Simulation summary

PBEsol gives ZrAgCu4 in F-43m a wavenumber of the lowest-lying optical phonon at the Brillouin zone centre (negative if imaginary) of 116.4 cm^-1.